First-principles data

orthorhombic Li2PdO2 (space group Immm), point defect Mg_Li
functional: HSE
remark: further charges may be stable
(+1/0) donor level above the valence band: 2.31 eV
(+1/0) donor level below the conduction band: 0.89 eV

Ba3SrZn2W2O12 (space group R3m), N on O's site, site 9b at 0.17 0.83 0.08
functional: r2SCAN with HSE06 band edges
(+3/+2) triple donor level above the valence band: 1.05 eV
(+3/+2) triple donor level below the conduction band: 3.44 eV

Hg2GeSiAs4 (space group I-4), interstitial H
functional: HSE
(+1/0) donor level above the valence band: 0.09 eV
(+1/0) donor level below the conduction band: 0.00 eV

tetragonal NdBi2O4I (space group P4/mmm), point defect Va_O
functional: HSE
remark: further charges may be stable; 4f levels left out
(+2/+1) double donor level above the valence band: 2.03 eV
(+2/+1) double donor level below the conduction band: 0.02 eV

beta-Li3PO4, point defect F_O, 2a (0, 0.82, 0.83)
functional: r2SCAN with HSE06 band edges
remark: further charges may be stable
(+1/-1) transition level above the valence band: 5.08 eV
(+1/-1) transition level below the conduction band: 2.94 eV

ScInS3 (space group Cmc21), Sc vacancy
functional: r2SCAN+rVV10 with HSE06 band edges
remark: further charges may be stable
(+3/+1) transition level above the valence band: 0.01 eV
(+3/+1) transition level below the conduction band: 2.67 eV
(+1/-1) transition level above the valence band: 0.75 eV
(+1/-1) transition level below the conduction band: 1.92 eV
(-1/-2) double acceptor level above the valence band: 1.19 eV
(-1/-2) double acceptor level below the conduction band: 1.48 eV

hexagonal GeO2, F_O–Va_Ge pair
functional: PBE0
remark: F_O–v_Ge(+1) can rearrange into a lower defect; F_O–v_Ge can rearrange into a lower defect
(+1/0) donor level above the valence band: 3.17 eV

monoclinic HfO2 (space group P21/c), C_O–Va_O pair
functional: PBE0
(+4/0) transition level above the valence band: 2.87 eV
(0/-1) acceptor level above the valence band: 4.92 eV
(-1/-2) double acceptor level above the valence band: 5.22 eV